First-principles data

Compound  Symmetry  Functional  Weiss temperature [K]
Ru2ZrBa3O9  #194  DFT (r2SCAN)  34
Cr2Ca6N6H  #148  DFT (r2SCAN)  -528
Li6NiCoC2O14P2  #6  r2SCAN+U  -15
NiTeSe2  #166  DFT (r2SCAN)  -73